Calculated properties

Calculations on holes in Ag2ZnSiSe4 (I-4) with r²SCAN with spin–orbit coupling yield a maximum power factor per unit relaxation time (PF/τ) at 300 K of 29 ×10¹⁰ W/(m K² s), a maximum power factor per unit relaxation time (PF/τ) at 600 K of 49 ×10¹⁰ W/(m K² s) and a maximum power factor per unit relaxation time (PF/τ) at 900 K of 56 ×10¹⁰ W/(m K² s). With HSE06 with spin–orbit coupling, we obtain for electrons in rock-salt rubidium hydride a maximum power factor per unit relaxation time (PF/τ) at 300 K of 12 ×10¹⁰ W/(m K² s), a maximum power factor per unit relaxation time (PF/τ) at 600 K of 33 ×10¹⁰ W/(m K² s) and a maximum power factor per unit relaxation time (PF/τ) at 900 K of 60 ×10¹⁰ W/(m K² s). Calculations on electrons in half-Heusler TaRuSb with r²SCAN with spin–orbit coupling (remark: The undoped crystal's own electrons and holes change the coefficient by 10 μV/K or more up to 10¹⁸ per cm³ at 900 K, and the second set's often at heavier doping and lower temperature too. Those values hang on the gap, and on giving electrons and holes the same relaxation time. HSE06 gives these bands a gap of 1.27 eV) yield a max. power factor/τ (Seebeck magnitude ≥ 100 μV/K, T = 300 K) of 7.2 ×10¹⁰ W/(m K² s) and a max. power factor/τ (Seebeck magnitude ≥ 100 μV/K, T = 600 K) of 21 ×10¹⁰ W/(m K² s). Calculations on holes in Ag2CdSiTe2Se2 (C2) with r²SCAN with spin–orbit coupling (remark: The undoped crystal's own electrons and holes change the coefficient by 10 μV/K or more up to 10¹⁹ per cm³ at 900 K, and the second set's often at heavier doping and lower temperature too. Those values hang on the gap, and on giving electrons and holes the same relaxation time. r2SCAN usually makes a gap too narrow. HSE06 gives these bands a gap of 1.18 eV) yield a maximum power factor per unit relaxation time (PF/τ) at 300 K of 16 ×10¹⁰ W/(m K² s), a maximum power factor per unit relaxation time (PF/τ) at 600 K of 37 ×10¹⁰ W/(m K² s) and a maximum power factor per unit relaxation time (PF/τ) at 900 K of 50 ×10¹⁰ W/(m K² s). Calculations on holes in zircon-type LuVO4 (I41/amd) with r²SCAN with spin–orbit coupling (remark: The holes are so heavy that they may hop rather than move in bands, which the calculation assumes) yield a maximum power factor per unit relaxation time (PF/τ) at 300 K of 15 ×10¹⁰ W/(m K² s), a maximum power factor per unit relaxation time (PF/τ) at 600 K of 24 ×10¹⁰ W/(m K² s) and a maximum power factor per unit relaxation time (PF/τ) at 900 K of 24 ×10¹⁰ W/(m K² s). Calculations on electrons in Ag2HgSiTe4 (I-42m) with r²SCAN with spin–orbit coupling (remark: The undoped crystal's own electrons and holes change the coefficient by 10 μV/K or more up to 10¹⁹ per cm³ at 600 K and up to 10¹⁹ at 900 K, and the second set's often at heavier doping and lower temperature too. Those values hang on the gap, and on giving electrons and holes the same relaxation time. r2SCAN usually makes a gap too narrow. HSE06 gives these bands a gap of 0.48 eV) yield a max. power factor/τ (Seebeck magnitude ≥ 100 μV/K, T = 300 K) of 3.6 ×10¹⁰ W/(m K² s) and a max. power factor/τ (Seebeck magnitude ≥ 100 μV/K, T = 600 K) of 13 ×10¹⁰ W/(m K² s). With r²SCAN with spin–orbit coupling, we obtain for holes in Ba3Sc2O5Se (P4/mmm) a max. power factor/τ (Seebeck magnitude ≥ 100 μV/K, T = 300 K) of 4.4 ×10¹⁰ W/(m K² s). Calculations on electrons in alpha-PbO2-type zinc difluoride with HSE06 with spin–orbit coupling yield a maximum power factor per unit relaxation time (PF/τ) at 300 K of 2.8 ×10¹⁰ W/(m K² s), a maximum power factor per unit relaxation time (PF/τ) at 600 K of 7.9 ×10¹⁰ W/(m K² s) and a maximum power factor per unit relaxation time (PF/τ) at 900 K of 14 ×10¹⁰ W/(m K² s).